rVV10 run on OCl2 (I41/amd, No. 141) finished: lowest zone-center optical phonon frequency (negative if imaginary) = 72.48 cm-1
PBEsol run on Ca2FeO2F2 (I4/mmm, No. 139) (remark: doubtful) finished: lowest zone-center optical phonon frequency (negative if imaginary) = 148.1 cm-1
PBEsol run on ZrNbAl4 (F-43m, No. 216) finished: lowest zone-center optical phonon frequency (negative if imaginary) = 142.2 cm-1, electron-phonon coupling constant λ = 0.286, average distance an electron travels between collisions at room temperature = 8.436 nm
PET-OMAD-S (machine-learned potential) run on Cu2SiSeS3 (P1, No. 1) finished: lowest zone-center optical phonon frequency (negative if imaginary) = 71.61 cm-1
r2SCAN run on Cd4Hg2S3TeSe2 (Cm), -1.2% biaxial strain in the (001) plane finished: lowest zone-center optical phonon frequency (negative if imaginary) = 20.33 cm-1
r2SCAN run on Cd3Zn2S4Te (R3m, No. 160) finished: lowest zone-center optical phonon frequency (negative if imaginary) = 28.20 cm-1
rigid-ion Morse (force field) run on CaZnO2 (Cmcm, No. 63) finished: lowest zone-center optical phonon frequency (negative if imaginary) = -73.04 cm-1
r2SCAN run on HfCo3Zn2 (P4/mmm) (remark: doubtful) finished: lowest zone-center optical phonon frequency (negative if imaginary) = -139.7 cm-1
HSE06 run on Li4HfS4 (I-42m) finished: lowest zone-center optical phonon frequency (negative if imaginary) = 120.0 cm-1
N12 run on Ti3Cu (Pm-3n) finished: lowest zone-center optical phonon frequency (negative if imaginary) = 137.0 cm-1
PET-OMAD-S (machine-learned potential) run on Cs2InCl5 (I4mm, No. 107) finished: lowest zone-center optical phonon frequency (negative if imaginary) = 25.72 cm-1
HSE06 run on MoCo3B2 (P6/mmm) finished: lowest zone-center optical phonon frequency (negative if imaginary) = 75.82 cm-1